HSE06 gives the (11-20) surface of SrMg2Zn2In2 (R-3m) (4.6 Å film) (remark: doubtful: it includes the strain energy of another functional's geometry) a surface energy of 0.66 J/m².